{"formula": "In4Te2S", "sg": "Pnnm", "case": "temperature: 600, bands: hse06, carriers: holes, doping: 19", "xc": "r2SCAN's bands fitted to HSE06's (with spin-orbit coupling)", "band-gap energy of the bands employed, from HSE06 with spin-orbit coupling (SOC) [eV]": 0.43}
{"formula": "ZnAlAsS", "sg": "R3m", "xc": "r2SCAN's bands fitted to HSE06's (with spin-orbit coupling)", "band-gap energy of the bands employed, from HSE06 with spin-orbit coupling (SOC) [eV]": 2.20}
{"formula": "KSrBiTeO6", "sg": "P-1", "case": "temperature: 300, bands: hse06, carriers: holes, doping: 19", "xc": "r2SCAN's bands fitted to HSE06's (with spin-orbit coupling)", "band-gap energy of the bands employed, from HSE06 with spin-orbit coupling (SOC) [eV]": 2.14}
{"formula": "CdGe7Te8", "sg": "R3m", "case": "temperature: 600, bands: hse06, carriers: holes, doping: 19", "xc": "r2SCAN's bands fitted to HSE06's (with spin-orbit coupling)", "band-gap energy of the bands employed, from HSE06 with spin-orbit coupling (SOC) [eV]": 0.60}